Computed values

With DFT (r2SCAN), we obtain for PdCuZn (space group #107) a worst-axis ρ$_{0λ}$ of 9.08 ×10⁻¹⁶ Ω m². Calculations on Sc3Te2Se (space group P-3m1) (-4.5% uniaxial strain along [0001]) with optB88-vdW yield a lowest optical-branch frequency at the BZ center (negative for an imaginary mode) of 98.92 cm⁻¹. With BEEF-vdW, we obtain for Sc$_{2}$CuGa$_{8}$ (space group #123) a formation enthalpy of -0.34 eV atom⁻¹. Calculations on AlGaAs$_{2}$O$_{8}$ (space group #119) with DFT (r2SCAN) yield an electron band mass of 0.29 mₑ.